Calculated properties

PBEsol run on Ta10SiGe (space group C2/m) (remark: doubtful: a label or description may not fit the structure that was computed) finished: E_mix (ref. Ta5Ge and Ta5Si, both Cmmm) = 1.039 meV atom⁻¹